| Formula | Symmetry | System | Theory | Result |
|---|---|---|---|---|
| Sc6Zn23Si | Fm-3m, cubic | - | r²SCAN | compression modulus 94 GPa |
| Hf6InSn | P4/mmm, tetragonal | 119Sn Mössbauer spectrum | r²SCAN | isomer shift at Sn nuclei (CaSnO3 or SnO2 standard) 1.39 mm/s; quadrupole splitting (QS) at the Sn site 0.05 mm/s; electric field gradient V_zz at Sn -0.61 ×10²¹ V/m²; EFG asymmetry parameter η at the Sn site 0.00 |
| NbP2Se8 | P-4n2, tetragonal | - | r2SCAN+rVV10 | G 5.3 GPa; tensile modulus 14.4 GPa; Poisson's ratio σ 0.35; volumetric mass density 4.23 g/cm³; hydrostatic bulk modulus 15.2 GPa; A_U 7.0 |
| Mn4PdPt3 | I4/mmm, tetragonal | (213) facet | r2SCAN+rVV10 | surface energy σ 2.3 J m⁻² |
| Mo3B4 | Immm, orthorhombic | - | r2SCAN with the coupling to phonons | electronic heat capacity coefficient calculated with r2SCAN, after any correction for spin-orbit interaction 13.14 mJ/(mol K²) |
| Ta2Mn3Si | P63/mmc, hexagonal | - | r²SCAN | compression modulus 202 GPa |
| Tl2AcNp3O12 | R-3m, rhombohedral | - | r²SCAN | spin polarisation P(E_F) 95 % |
| C6H20N2O8P2 | P21/c, monoclinic | - | HSE | theoretical energy band gap 7.8 eV |